Computed values

Calculations on ZnHf2S4 [P-3m1] with r2SCAN meta-GGA yield a crystal density of 6.35 g/cm^3, an E_compound − E_competing phases of 148 meV/atom, an E_coh of 5.11 eV per atom and an electronic density of states at the Fermi level N(EF) of 0.42 per eV per atom.
Calculations on Mg2AgB3 [Cmcm] with r2SCAN meta-GGA yield a crystal density of 4.49 g/cm^3, an E_compound − E_competing phases of 94 meV/atom, an E_coh of 4.24 eV per atom and an electronic density of states at the Fermi level N(EF) of 0.24 per eV per atom.
Calculations on glassy Al0.57Si0.36Ca0.07O1.645 with r2SCAN+rVV10 (remark: a learned potential made the glass) yield a volumetric mass density of 2.70 g/cm^3.
Calculations on SrBi2NiSe5 [P2_1/c] with r2SCAN meta-GGA yield a crystal density of 6.71 g/cm^3, an E_compound − E_competing phases of 65 meV/atom and an E_coh of 3.41 eV per atom.
With r2SCAN meta-GGA, we obtain for ZnZr4N3 [P6_3/mmc] a crystal density of 6.94 g/cm^3, an E_compound − E_competing phases of 61 meV/atom, an E_coh of 6.32 eV per atom and an electronic density of states at the Fermi level N(EF) of 0.41 per eV per atom.
With SCAN, we obtain for MgTiF6 [R-3] a crystal density of 3.00 g/cm^3.
With r2SCAN meta-GGA, we obtain for Co3Ni [Pm-3m] a crystal density of 9.15 g/cm^3, an E_compound − E_competing phases of 12 meV/atom, an E_coh of 4.69 eV per atom and an electronic density of states at the Fermi level N(EF) of 0.72 per eV per atom.
Calculations on glassy SiLaOxNy (Si:La = 83:17, O:N = 53:47) with r2SCAN+rVV10 (remark: a learned potential made the glass) yield a volumetric mass density of 3.54 g/cm^3.